Simulation summary

Y3InC (space group Pm-3m), conduction electrons by r2SCAN with spin–orbit coupling (remark: The undoped crystal's own electrons and holes change the coefficient by 10 μV/K or more up to 10²⁰ per cm³ at 300 K, up to 10²⁰ at 600 K and up to 10²¹ at 900 K, and the second set's often at heavier doping and lower temperature too. Those values hang on the overlap, and on giving electrons and holes the same relaxation time. r2SCAN can close a real gap. HSE06 gives these bands no gap) -> maximum power factor divided by relaxation time at 300 K 4.5 ×10¹⁰ W/(m K² s), maximum power factor divided by relaxation time at 600 K 16 ×10¹⁰ W/(m K² s), maximum power factor divided by relaxation time at 900 K 29 ×10¹⁰ W/(m K² s)
CoCu2Al4 (space group C2/m) by LDA -> volume per atom 12.8 Å³ per atom
BaYb6Si7O24 (space group P21/m) by r²SCAN -> dNN(Si–O) 1.61 Å, dNN(Yb–O) 2.17 Å, dNN(Ba–O) 2.69 Å
Li3Ba2MgBi4 (space group P-4m2) by r2SCAN+rVV10 -> L* (CIELAB colour) 64, CIELAB a* -4, CIELAB b* -10, C*ab 11